crystal	symmetry	theory	volume of the conventional unit cell (hexagonal axes, 30 atoms) [Å³]
Al2B3	R-3m, no. 166	DFT (LDA)	272.7